Calculated properties

Calculations on Z phase (NbCrN) with PBEsol+DMFT yield a largest lasting moment of a d shell in the paramagnet of 0.107 μB, a largest instantaneous moment of a d shell of 1.916 μB and a mass enhancement of the quasiparticles of 1.224. Calculations on P63/mmc Re(0001) on Cmc21 Si2N2O(010), fit 3 with r2SCAN+rVV10 (remark: this method failed a lab check: work of separation) yield a work of separation of 2.51 J/m². With MACE-MPA-0 (machine-learned potential), we obtain for orthorhombic Co₈ZnInAl₆ in Fmmm a volume of 12.1 Å³ per atom. Calculations on a Ti₉Se₂(010)/PtO₂(100) junction with r2SCAN+rVV10 (remark: this method failed a lab check: work of separation) yield a work of separation of 4.95 J/m². With r2SCAN, we obtain for orthorhombic ZrCo in Pnma a mean Bader basin volume (Zr) of 14.6 Å³ and a mean Bader basin volume (Co) of 18.0 Å³. Calculations on rhombohedral ordered Sc₀.₅In₀.₂₅Ga₀.₂₅N in R3m with RPA@r2SCAN yield a formation energy of -1.03 eV per atom. Calculations on BaSrCaMgSi2O8 in P3m1 with r2SCAN yield a nearest neighbours (Si–O) of 1.59 Å, a nearest neighbours (Mg–O) of 2.06 Å, a nearest neighbours (Ca–O) of 2.26 Å, a nearest neighbours (Sr–O) of 2.35 Å and a nearest neighbours (Ba–O) of 2.77 Å. With DD-r2SCANH, we obtain for monoclinic Y₂GeO₅ in C2/c a calculated widest gap near the Fermi level of 7.247 eV and a calculated gap between filled and empty levels of 7.247 eV. Calculations on Cu2AuSn in Ama2 with r2SCAN yield a mean Bader basin volume (Cu) of 12.9 Å³, a mean Bader basin volume (Au) of 19.8 Å³ and a mean Bader basin volume (Sn) of 18.5 Å³. With r2SCAN+rVV10, we obtain for CsYbAlTe3 in Cmcm a quadrupole coupling size (Al) of 7.16 MHz and a highest NQR line (Al) of 1.97 MHz. With r2SCAN, we obtain for Na3EuF6 in R-3 an energy above hull of 74 meV/atom, a cohesive energy of 4.38 eV/atom and a density of 3.64 g/cm³. With r2SCAN, we obtain for trigonal FeAlN₂ in P3m1 a shear modulus of 91 GPa and a Young's modulus of 237 GPa.